Calculated properties

- Ta3ZrW2 (P4/mmm): DFT (PBEsol) calculated band gap 0.00 eV
- hexagonal La2O3, H-O pair (H_i–O_i): hybrid DFT (HSE06) Eb for Fermi level in the middle of the gap (positive if bound) 0.90 eV, Eb for neutral pair from neutral constituents (positive if bound) 2.61 eV
- CsTl2CaCl5 (Immm): r2SCAN+rVV10 E_f -1.98 eV/atom
- Rh5Ge7 (I4mm): DFT (r2SCAN) interband contribution to ε2 at 3 eV 18, interband contribution to ε2 at 5 eV 12
- BaThF6 (Fm-3m): r2SCAN+D3(BJ) static dielectric constant 5.1
- Ag3BiMg2O6 (R-3c), wavelength: 589: HSE06 with independent particles, at long wavelengths HSE06 independent-particle refractive index in the long-wavelength limit 2.16, Δn(ω→0) (IPA on HSE06 bands) 0.098
- Sr4Cu2O7 (P2_1/c), N substitutional on O (N_O), Wyckoff position 2a at (0, 0, 0), chemical potentials set by the host's decomposition phases: r2SCAN with HSE06 band edges midgap formation energy 4.28 eV
- zincblende CdTe, Zn diffusing interstitially, +2 charge state: hybrid DFT (HSE06) (remark: this method missed its lab check) ΔEm for three-dimensional migration 0.80 eV
- Cu2Si (Immm): DFT (r2SCAN) E_f 0.03 eV/atom
- 4H SiC(11-20) deposited on monoclinic TaON(100): r2SCAN+rVV10 work of separation 3.71 J m⁻², smallest cross-interface atomic separation 1.65 Å, interface dipole (ID) -0.22 eV
- Mg2HgTe3 (Cc), Dy on Hg's site, in the growth that favours it most: r2SCAN+rVV10 with HSE06 band edges midgap formation energy 1.21 eV
- CaCeO2Te (I4mm): DFT (r2SCAN) m* of holes parallel to the (001) plane 0.49 m_0, hole effective mass along c 4.8 m_0
- ferroelectric orthorhombic HfO2(100) deposited on monoclinic ScTaO4(010): r2SCAN+rVV10 work of separation 2.68 J m⁻², smallest cross-interface atomic separation 2.07 Å, interface dipole (ID) 0.92 eV
- bcc Cs(110) deposited on tetragonal Mo5Si3(101): r2SCAN+rVV10 work of separation 1.06 J m⁻², smallest cross-interface atomic separation 3.49 Å, contact potential across the interface -2.40 eV
- ThSe2 (Pnma): r2SCAN+rVV10 dE_g/dP -51.8 meV/GPa, calculated band-gap deformation potential dE_g/d ln V 4.51 eV, calculated hydrostatic deformation potential of the lowest direct gap (dE/d ln V) 4.51 eV, bulk modulus (K) 87.0 GPa
- Ca2ZrSnO6 (R3): DFT (r2SCAN) number of 2p electrons per oxygen atom in filled states 5.1, band center ε_2p − E_VBM of occupied O states -1.45 eV